HSE gives NiCl₂·4H₂O in P2₁/c a largest sphere-integrated Ni moment magnitude of 1.72 μ_B.
r²SCAN+rVV10 predicts that Y₂PBrCl in P3m1 has a shortest Y–P bond length of 2.75 Å, a shortest Y–Cl bond length of 2.80 Å and a shortest Y–Br bond length of 2.92 Å.
HSE gives CdTlBr₂F in P2₁/m a computed band gap of 4.2 eV.
r²SCAN predicts that BaV(BF4)F6 in Pnma has a barium electric field gradient (Vzz) of 4.34 ×10²¹ V/m², an electric field gradient asymmetry η at the barium nucleus of 0.36, a Ba quadrupolar coupling magnitude of 24.8 MHz, a Ba NQR frequency ν_NQR (highest line) of 12.6 MHz, a vanadium electric field gradient (Vzz) of -1.75 ×10²¹ V/m² and an electric field gradient asymmetry η at the vanadium nucleus of 0.08.